Formula & Space group & Case & Functional & Remark & Result \\
\hline
P3221 SiO2(01-11) on C2/m MgV2O6(001) & - & - & r2SCAN+rVV10 with HSE06 band edges & - & valence band offset E_v(SiO2) − E_v(MgV2O6) -0.34 eV; conduction band offset E_c(SiO2) − E_c(MgV2O6) 3.54 eV \\
Rb2CoSe2 & Ibam & - & r2SCAN+rVV10 & - & maximum atomic magnetic moment μ_max 2.30 μB; spontaneous magnetization 0.00 T; E(lowest non-FM order) − E(FM) -100 meV per magnetic atom \\
anatase (TiO2) & - & H interstitial defect paired with a missing Ti atom & DFT-HSE06 & the host may rearrange around v_Ti(0) & binding energy (E_F = E_v + E_g/2, > 0 is attractive) 1.03 eV \\
SnS2 & #122 & - & DFT (LDA) & doubtful: it relaxed to a cell whose proportions differ from the given one's by over 8% & atomic volume 25.1 Å^3/atom \\
RaGd2PdO5 & P4/mbm & - & DFT-r2SCAN & - & effective mass of conduction electrons within the a–b plane 5.6 m_e; electron effective mass m_e* along the c direction 1.8 m_e \\
LiNaTeSe3 & #11 & - & r2SCAN+rVV10 & - & average Bader volume of Na 9.4 Å³; average Bader volume of Li 3.7 Å³; average Bader volume of Te 22.6 Å³; average Bader volume of Se 37.8 Å³ \\
HgK2Cs2As2 & #166 & - & r2SCAN+rVV10 & - & hull distance 12 meV atom⁻¹; cohesive energy of the solid 2.02 eV per atom; density 3.92 g/cm^3; DFT+SOC formation energy -0.565 eV per atom \\
melt-quenched amorphous Ge13Te11Se27S49 & - & - & r2SCAN+rVV10 & a learned potential made the glass & harmonic phonon specific heat at 500 K 0.398 J/g·K; harmonic phonon specific heat at 600 K 0.402 J/g·K \\
AlV2B2 & #65 & - & DFT-PBEsol & - & density 4.967 g/cm^3; mean NN distance 2.052 Å; lattice parameter a 2.979 Å; unit-cell parameter b 11.10 Å; c 3.042 Å; average distance from the V site to its 6 nearest neighbors 2.227 Å \\
SnPt5 & #155 & - & DFT-r2SCAN & - & atomic volume 16.0 Å^3/atom \\
ThY3As4 & #65 & - & r2SCAN+rVV10 & - & E_form -1.79 eV per atom \\
Re3Cs3S4I4 & #225 & - & r2SCAN+rVV10 & - & I 5p electron count per atom (filled states) 5.5; VBM-referenced center of mass of the occupied I 5p partial DOS -1.12 eV \\
C5H9N2O8Yb & #20 & - & r2SCAN+rVV10 & - & energy separation to the next valence band of the same spin 0.00 eV; energy offset to the valence-band maximum of the other spin channel 0.25 eV \\
Ca4PTe2Cl & I4/mmm & - & DFT-r2SCAN & - & lowest optical-branch frequency at the BZ center (negative for an imaginary mode) 55.66 cm-1; one-third of the trace of the high-frequency dielectric tensor 5.378; static refractive index n(0) averaged over directions 2.319; optical anisotropy Δn (n_e − n_o) -0.007 \\
SnFe5(11-20) slab & #164 & - & DFT-r2SCAN & - & work function φ 4.60 eV \\
Sr2AlO4 & I4/mmm & - & DFT-r2SCAN & - & shear modulus of elasticity 64.0 GPa; elastic modulus (E) 164 GPa; Poisson coefficient 0.28; density 4.91 g/cm^3; B 125 GPa; universal anisotropy index A^U 0.26 \\
C6H6ClN5 & #4 & - & r2SCAN+rVV10 & - & shear modulus of elasticity 6.0 GPa; elastic modulus (E) 16.3 GPa; Poisson coefficient 0.35; density 1.60 g/cm^3; B 16.7 GPa; universal anisotropy index A^U 6.9 \\
YPd3Zn9 & C2/m & - & DFT-r2SCAN & - & Re ε_r at 633 nm wavelength -13; dielectric loss factor ε″ at 633 nm wavelength 11 \\
Bi2InAg2 & #11 & - & DFT-HSE06 & - & theoretical band gap 0.00 eV \\
film of cubic MgCu2(110) on tetragonal InGaAs2(100) [zincblende (110)] & - & - & r2SCAN+rVV10 & - & minimum atom–atom distance between film and substrate 2.45 Å; dipole potential step across the interface -0.19 eV \\
dolomite-type BaTiB2O6(10-14) slab & - & - & DFT-r2SCAN & - & surface energy 0.64 J/m2 \\
Ge2SiAs3 & C2/m & S on As's site, site 4i at 0.34 0 0.33, in the growth that favours it most & r2SCAN+rVV10 with HSE06 band edges & - & defect formation energy of the +1 charge state for E_F at the valence band edge 0.67 eV; defect formation energy of the 0 charge state for E_F at the valence band edge 1.73 eV; defect formation energy of the -1 charge state for E_F at the valence band edge 2.97 eV \\
Pt6ZrHf & #194 & - & DFT-r2SCAN & - & principal component of the electric field gradient at the hafnium site -5.48 ×10²¹ V/m²; asymmetry parameter η of the Hf EFG tensor 0.00; unsigned quadrupole coupling constant (QCC) of Hf 446 MHz; highest nuclear quadrupole resonance frequency of hafnium 95.6 MHz \\
Al6ScLa & #187 & - & DFT-r2SCAN & - & imaginary part of the interband dielectric function at 3 eV 18; imaginary part of the interband dielectric function at 5 eV 9.2 \\